TiCr2 in Fd-3m, +0.5% uniaxial strain along [111]
functional: AM05
density of states within about 0.2 eV of the Fermi level: 0.544 states/eV per atom

PbGe3C2 in No. 156, -2.25% equibiaxial strain in (11-20)
functional: DFT-PBEsol
density of states within about 0.2 eV of the Fermi level: 0.150 states/eV per atom
energy relative to the unstrained cell: 10.39 meV/atom
mean in-plane stress, positive in tension: -4.295 GPa